First-principles data

Task: estimate the r2SCAN result for LaPdIn2 [Cmcm, no. 63].
Answer: root-mean-square displacement of La along one axis at 0 K 0.039 angstrom, root-mean-square displacement of Pd along one axis at 0 K 0.042 angstrom and root-mean-square displacement of In along one axis at 0 K 0.041 angstrom

Q: What does r2SCAN give for Ir3Sn7 [Im-3m]?
A: The root-mean-square displacement of Ir along one axis at 0 K is 0.029 angstrom and the root-mean-square displacement of Sn along one axis at 0 K is 0.035 angstrom.

Q: What does r2SCAN give for SrCdAsH [P6_3mc, no. 186]?
A: The root-mean-square displacement of Sr along one axis at 0 K is 0.044 angstrom, the root-mean-square displacement of Cd along one axis at 0 K is 0.042 angstrom, the root-mean-square displacement of As along one axis at 0 K is 0.043 angstrom and the root-mean-square displacement of H along one axis at 0 K is 0.150 angstrom.

Task: estimate the r2SCAN result for AgCuScF6 [C2/c, no. 15].
Answer: root-mean-square displacement of Ag along one axis at 0 K 0.049 angstrom, root-mean-square displacement of Cu along one axis at 0 K 0.049 angstrom, root-mean-square displacement of Sc along one axis at 0 K 0.049 angstrom and root-mean-square displacement of F along one axis at 0 K 0.071 angstrom

Q: What does r2SCAN give for geikielite (MgTiO3) [R-3, no. 148]?
A: The root-mean-square displacement of Mg along one axis at 0 K is 0.050 angstrom, the root-mean-square displacement of Ti along one axis at 0 K is 0.038 angstrom and the root-mean-square displacement of O along one axis at 0 K is 0.053 angstrom.

Task: estimate the r2SCAN result for O3-NaVS2 [R-3m].
Answer: root-mean-square displacement of Na along one axis at 0 K 0.068 angstrom, root-mean-square displacement of V along one axis at 0 K 0.047 angstrom and root-mean-square displacement of S along one axis at 0 K 0.051 angstrom

Q: What does r2SCAN give for AlAsO4 [Cmmm, no. 65]?
A: The root-mean-square displacement of Al along one axis at 0 K is 0.042 angstrom, the root-mean-square displacement of As along one axis at 0 K is 0.030 angstrom and the root-mean-square displacement of O along one axis at 0 K is 0.048 angstrom.

Task: estimate the r2SCAN result for Er2Ru2O7 pyrochlore.
Answer: root-mean-square displacement of Er along one axis at 0 K 0.032 angstrom, root-mean-square displacement of Ru along one axis at 0 K 0.029 angstrom and root-mean-square displacement of O along one axis at 0 K 0.053 angstrom

Task: estimate the r2SCAN result for NaInSi2O6 [C2/c, no. 15].
Answer: root-mean-square displacement of Na along one axis at 0 K 0.070 angstrom, root-mean-square displacement of In along one axis at 0 K 0.033 angstrom, root-mean-square displacement of Si along one axis at 0 K 0.040 angstrom and root-mean-square displacement of O along one axis at 0 K 0.056 angstrom

Q: What does r2SCAN give for alpha-CsHF2?
A: The root-mean-square displacement of Cs along one axis at 0 K is 0.051 angstrom, the root-mean-square displacement of H along one axis at 0 K is 0.130 angstrom and the root-mean-square displacement of F along one axis at 0 K is 0.086 angstrom.

Task: estimate the r2SCAN result for α-IrSn4.
Answer: root-mean-square displacement of Ir along one axis at 0 K 0.030 angstrom and root-mean-square displacement of Sn along one axis at 0 K 0.038 angstrom

Q: What does r2SCAN give for LiBa2B5O10 [P2_1/m, no. 11]?
A: The root-mean-square displacement of Li along one axis at 0 K is 0.076 angstrom, the root-mean-square displacement of Ba along one axis at 0 K is 0.038 angstrom, the root-mean-square displacement of B along one axis at 0 K is 0.053 angstrom and the root-mean-square displacement of O along one axis at 0 K is 0.058 angstrom.